| Formula | Space group | System | Method | Remark | Result |
|---|---|---|---|---|---|
| CaAl$_4$ | I4/mmm | - | r2SCAN | - | ⟨ε$_2$^inter⟩ (800–2500 nm) 20 |
| Ba$_2$MnThSe$_5$ | Cmc2$_1$ | - | r2SCAN+rVV10 | - | largest sphere-integrated spin magnetic moment 4.17 Bohr magnetons; energy of the most stable non-altermagnetic spin configuration with respect to the most stable altermagnetic one -26 meV per magnetic atom |
| HfAl$_2$Si | Cmcm | - | r2SCAN | - | magnitude of C$_Q$(Al) 1.14 MHz; highest ν$_{NQR}$(Al) 0.321 MHz; electric field gradient (EFG) V$_{zz}$ at silicon nuclei 4.29 ×10²¹ V/m²; η$_Q$(Si) 0.40 |
| M'-LuTaO$_4$ | - | lutetium-on-tantalum antisite defect (Lu$_{Ta}$) | r2SCAN with HSE06 band edges | further charges may be stable | emission bandwidth at 300 K for electron capture by a center of charge -1 0.60 eV |
| CaN | C2/m | - | r2SCAN | - | energy above the convex hull 0.0 meV/atom; cohesion energy 4.29 eV/atom; crystallographic density D$_x$ 2.56 g/cm³ |
| GaAl$_2$ | P4/nmm | - | r2SCAN+rVV10, for the best-conducting or the mean polarisation | - | first plasmon energy E$_p$ (best-conducting or mean polarisation) 14.99 eV |
| Fe$_5$O$_3$F$_7$ | P1 | - | r2SCAN+U | - | energy above the convex hull 36 meV/atom; crystallographic density D$_x$ 4.44 g/cm³ |
| SrTe$_3$O$_8$ | C2/c | - | r2SCAN | - | electron effective mass m* 0.61 m_0 |
| Cmcm Fe3Al2Si4(001) on C2/m BiSe2(10-1) | - | - | r2SCAN+rVV10 | this method failed a lab check: work of separation | work of separation 2.23 J m⁻² |
| ScCu4Cd | F-43m | - | r2SCAN+SOC | - | calculated bandgap 0.00 eV |
| K2UMoO6 | I4/mmm | - | r2SCAN+U | - | Néel temperature 98 K; T$_{ord}$ (mean field) 121 K; paramagnetic Curie–Weiss temperature -56 K; magnon bandwidth 36 meV; spin-wave velocity v$_{sw}$ (maximum) 16 km s⁻¹; slowest spin-wave velocity v$_{sw}$ 14 km s⁻¹ |
| Ba$_2$Ag$_2$Au$_{15}$ | R-3m | - | r2SCAN | - | maximum ρλ over the transport axes 28.1 ×10⁻¹⁶ Ω m² |
| Li2CaRuCl8 | P-1 | - | r2SCAN+rVV10 shifted to the HSE06 gap | - | calculated blueshift of the absorption onset from the bandgap 0.12 eV; energy at which direct absorption first reaches 10 per micrometre 2.91 eV; α at 589 nm (direct transitions only) 2.4 per μm; ideal solar conversion efficiency of a 0.5 micron thick PV cell without phonon-assisted absorption 16.8 % |
| Ag$_7$ZnAl$_4$ | C2/m | - | r2SCAN | - | second-order elastic constant C$_{46}$ -13.3 GPa |
| ZrSiO4 | I41/amd | - | HSE06 | - | calculated E$_g$^dir 6.78 eV |
| P6/mmm LaGa$_2$(10-11)/Fm-3m HfN(100) stack | - | - | r2SCAN+rVV10 | - | work of separation 1.55 J m⁻²; shortest interatomic distance across the interface 2.50 Å; contact potential 1.53 eV |
| ThPd$_8$ | I4/mmm | - | r2SCAN | - | calculated bandgap 0.00 eV |
| Mg$_4$Pt | Pbam | - | r2SCAN | - | minimum magnesium–platinum bond distance d$_{min}$ 2.65 Å |
| Sr$_2$Rh$_2$Cu$_3$ | C2/m | - | r2SCAN | - | ħω_p 3.36 eV; √⟨v_F²⟩ 4.90 ×10⁵ m/s; ρ$_0$ × λ 23.9 ×10⁻¹⁶ Ω m²; minimum plasma frequency 2.71 eV; maximum Drude plasma frequency 3.94 eV; resistivity scaling figure of merit ρλ for the best axis 17.8 ×10⁻¹⁶ Ω m² |
| Fd-3m ZnAl$_2$O$_4$(111) with an I4/mmm In(101) overlayer | - | - | r2SCAN+rVV10 with HSE06 band edges | this method failed a lab check: a barrier's change between two metals on one substrate | n-SBH 2.29 eV; p-SBH 3.75 eV |
| AgS$_2$Cl | C2/m | - | r2SCAN+rVV10 | - | average atomic basin volume of silver from Bader analysis 18.1 Å^3; average atomic basin volume of sulfur from Bader analysis 21.3 Å^3; average atomic basin volume of chlorine from Bader analysis 28.8 Å^3 |
| TlHg$_3$F$_7$ | C2/m | - | r2SCAN | - | energy separation ΔE to the next valence band 0.37 eV |
| ordered CdSe$_{0.5}$S$_{0.5}$ | P3m1 | - | r2SCAN and r2SCAN+rVV10 | - | largest component of the Pockels tensor 3.53 pm/V; largest EO figure of merit n³r 50.9 pm/V; largest electro-optic n³r normalised to the permittivity along the field 5.32 pm/V |
| Y$_3$NiIn$_3$Sn$_2$ | P-62m | - | r2SCAN | - | average atomic basin volume of yttrium from Bader analysis 17.5 Å^3; average atomic basin volume of nickel from Bader analysis 18.6 Å^3; average atomic basin volume of indium from Bader analysis 25.0 Å^3; average atomic basin volume of tin from Bader analysis 34.2 Å^3 |